Calculated properties

Cs2RbCaF6 (Fm-3m) was studied in r²SCAN, where its energy above the ground-state hull equals 111 meV per atom, its cohesive energy equals 3.89 eV per atom, its Fermi-level density of states equals 0.82 per eV per atom, its γ_band equals 19.2 mJ/(mol K²) and its ρ_calc equals 3.80 g/cm³.